Formula	Symmetry	Theory	Result
RhFeBi₂O₈	Cmmm	SevenNet-l3i5 (machine-learned potential)	unit cell volume 310.6 Å³; number of atoms in the cell 24
Y3RhNi	P21/m	r²SCAN	volume of the conventional unit cell (Z = 2) 230.2 Å³
SrPdAuAs₂	P4/nmm	r²SCAN	unit cell volume 209.3 Å³; number of atoms in the cell 10
O3-NaCrO₂	R-3m	PET-OMat-S (machine-learned potential)	volume of the unit cell (hexagonal axes, Z = 3) 129.0 Å³; volume per atom 10.75 Å³